First-principles data

Compound; Symmetry; Theory; Remark; Calculated band gap Eg [eV]; experimental value
GeHf2Si2V; Cmmm, No. 65; LDA; -; 0.00; -
OSr; P63/mmc, No. 194; DD-r2SCANH; -; 5.78; OSr (Fm-3m): band gap 5.8 eV
MoSiZr; Pmmn, No. 59; r²SCAN; -; 0.00; -
Se5Sn4Zn; I4, No. 79; r²SCAN; doubtful: so small a gap may close between the k-points; 0.05; -